Task: estimate the r²SCAN + spin-orbit coupling result for holes in orthorhombic Ag2InF5 (Cmcm) (remark: The undoped crystal's own electrons and holes change the coefficient by 10 μV/K or more up to 10¹⁸ per cm³ at 900 K, and the second set's often at heavier doping and lower temperature too. Those values hang on the gap, and on giving electrons and holes the same relaxation time. r2SCAN usually makes a gap too narrow. HSE06 gives these bands a gap of 2.95 eV; The holes are so heavy that they may hop rather than move in bands, which the calculation assumes).
Answer: Seebeck coefficient at 900 K (doping 1e+18 per cm³) 797 μV/K, Seebeck coefficient at 900 K (doping 1e+19 per cm³) 618 μV/K, Seebeck coefficient at 900 K (doping 1e+20 per cm³) 420 μV/K and Seebeck coefficient at 900 K (doping 1e+21 per cm³) 222 μV/K

Task: estimate the DFT-r2SCAN result for tetragonal La2PdAl7 (I4_1md).
Answer: width of hyperbolic range 0.00 eV and mean interband ε2 from 800 to 2500 nm 45

Q: What does DFT-r2SCAN give for delta-Ti3Hg?
A: The nearest neighbours (Ti–Hg) is 2.94 Å and the nearest neighbours (Ti–Ti) is 2.94 Å.

Task: estimate the DFT-r2SCAN result for monoclinic TbYO2Te (P2_1/m).
Answer: hole mass (along b) 0.22 m_e, hole mass (at 8° from the normal to the ab plane) 2.1 m_e and hole mass (at 8° from a) 10 m_e

Q: What does r²SCAN+rVV10 give for cubic calcium(111) on a tetragonal cadmium silicon arsenide (110) substrate?
A: The shortest distance across is 2.77 Å and the interface dipole is -1.21 eV.

Task: estimate the r²SCAN+D3(BJ) result for the neutral point defect Ta_Nb (site 1 of 2) in monoclinic TaNb2MoS8 (Cm) (supercell size: 24 atoms).
Answer: density of states within about 0.4 eV of the Fermi level 0.524 states/eV per atom

Task: estimate the rVV10 result for monoclinic CI2OS (P2_1/c).
Answer: formation energy -0.4 eV/atom

Task: estimate the r²SCAN with HSE06 band edges result for B vacancy in Pr2MoB2O9 (P-1) (site 2i at 0.24 0.75 0.84) (remark: further charges may be stable).
Answer: emission width at 300 K (hole capture at charge -3) 0.56 eV

Q: What does DFT-r2SCAN give for CaZnOS (Cmc21)?
A: The nearest neighbours (Zn–O) is 1.91 Å, the nearest neighbours (Ca–O) is 2.27 Å and the nearest neighbours (Zn–S) is 2.38 Å.

Task: estimate the r²SCAN + spin-orbit coupling result for triclinic SrAg2PdCl6 (P1).
Answer: valence spin splitting 130 meV and conduction spin splitting 3 meV

Task: estimate the DFT-r2SCAN result for monoclinic La4NiIn (P2_1/m).
Answer: elastic constant (C11) 49.1 GPa, elastic constant (C12) 18.5 GPa, elastic constant (C13) 23.4 GPa, elastic constant (C22) 56.2 GPa, elastic constant (C23) 19.1 GPa and elastic constant (C33) 65.1 GPa

Task: estimate the r²SCAN+rVV10 result for Tb7RhBr12 (R-3).
Answer: elastic constant (C11) 44.3 GPa, elastic constant (C12) 13.6 GPa, elastic constant (C13) 12.0 GPa, elastic constant (C33) 18.3 GPa, elastic constant (C44) 16.9 GPa and elastic constant (C14) 7.2 GPa

Q: What does DFT-r2SCAN give for rhombohedral Rb2GeTe3O12 (R-3m)?
A: The energy above hull is 0.0 meV/atom, the cohesive energy is 4.00 eV/atom, the density is 5.43 g/cm³ and the formation energy with spin-orbit coupling is -1.416 eV/atom.

Task: estimate the DFT-HSE06 result for tetragonal ZrNbTi2V2Ru2 (P-4m2).
Answer: volume 16 Å³/atom

Q: What does DFT-r2SCAN give for monoclinic Sr2AuIn2 (C2/m)?
A: The wavelength (dip in reflectance) is 440 nm and the reflectance (dip in reflectance) is 42 %.

Task: estimate the r²SCAN+U result for MgMnTeO6 (P-31c).
Answer: field gradient Vzz (Mg) -0.13 ×10²¹ V/m², field gradient's asymmetry (Mg) 0.01, quadrupole coupling size (Mg) 0.626 MHz, highest NQR line (Mg) 0.188 MHz, field gradient Vzz (Mn) 0.59 ×10²¹ V/m² and field gradient's asymmetry (Mn) 0.02

Q: What does DFT-r2SCAN give for monoclinic Pb3(IO3)2Cl4 (C2/c)?
A: The isochoric specific heat at 298 K is 0.292 J/(g K).

Q: What does r²SCAN+rVV10 give for cubic zinc gallate (110) on an orthorhombic silver sulfate (011) substrate?
A: The work of separation is 1.33 J/m², the shortest distance across is 2.01 Å and the interface dipole is 0.82 eV.

Q: What does DFT-HSE06 give for tetragonal AgGaGe5 (P4/mmm)?
A: The density of states within about 0.2 eV of the Fermi level is 0.311 states/eV per atom, the shear modulus (Hill average) is 10.93 GPa, the Young's modulus (Hill average) is 31.14 GPa, the elastic constant C11 is 86.52 GPa, the elastic constant C12 is 57.07 GPa and the elastic constant C13 is 62.93 GPa.

Q: What does DFT-HSE06 give for Al 2p3/2 in rhombohedral ordered Ga0.5Al1.5O3 (R-3)?
A: The binding energy from the valence band top is 70.90 eV.

Q: What does PET-MAD-S 1.6+D3(BJ) (machine-learned potential) give for a sheet of In7GaSe8 (R3m) (2 layers)?
A: The cleavage energy is 0.3 J/m2.

Task: estimate the DFT-r2SCAN result for rhombohedral aluminium sulfide (R-3c).
Answer: static dielectric constant 14

Task: estimate the DFT-r2SCAN result for MnPd4Pt (Cmmm).
Answer: shear modulus 69.0 GPa, Young's modulus 184 GPa, Poisson ratio 0.33, density 12.5 g/cm³, hydrostatic bulk modulus 183 GPa and universal anisotropy index 0.88

Task: estimate the DFT-r2SCAN result for orthorhombic LaNiAl2 (Cmcm).
Answer: width of hyperbolic range 0.00 eV and mean interband ε2 from 800 to 2500 nm 31

Q: What does DFT-r2SCAN give for hexagonal La6NiSn2 (P-62m)?
A: The magnetisation is 0.081 T and the spin polarisation at Fermi level is 82 %.

Task: estimate the DFT-r2SCAN result for Rh4GaGe3 (R3).
Answer: elastic constant (C15) -3.8 GPa

Task: estimate the DFT-r2SCAN result for FeNi9Ga2 (P-3m1).
Answer: formation energy -0.2 eV/atom

Q: What does r²SCAN with HSE06 band edges give for the aluminum nitride (10-10)–Rh2Sb interface (remark: this method failed its lab check)?
A: The electron barrier is 3.07 eV and the hole barrier is 2.54 eV.

Task: estimate the DFT-PBEsol result for scheelite-type barium molybdate (-1.5% uniaxial deformation along [100]).
Answer: hole mass (harmonic mean over directions) 2.928 m_e, energy relative to the unstrained cell 0.641 meV/atom and uniaxial stress, positive in tension -0.746 GPa

Q: What does r²SCAN+rVV10 give for rhombohedral CdAlAsSe (R3m)?
A: The highest mode slope is 5.7 cm-1/GPa, the highest mode Gruneisen parameter is 1.06, the least Gruneisen parameter of modes from 50 cm-1 is -2.2 and the bulk modulus is 65 GPa.

Q: What does BEEF-vdW give for SrCa3S4 (P4/mmm) (-1.5% uniaxial strain along [110])?
A: The lowest optical phonon at the zone centre (negative if imaginary) is 72.80 cm⁻¹.

Task: estimate the r²SCAN+rVV10 result for monoclinic La2ScSb3 (C2/m).
Answer: resistivity times mean free path along worst axis 102 ×10⁻¹⁶ Ω m²